Computed values

Crystal & Space group & Case & Method & Result \\
\hline
CdMgS$_{2}$ & P4/mmm, No. 123 & - & HSEsol & frequency of the lowest Γ-point optical mode (negative values denote imaginary frequencies) 82.52 cm⁻¹ \\
Co2FeGa & Fm-3m & (331) surface & DFT-r2SCAN & WF 4.39 eV \\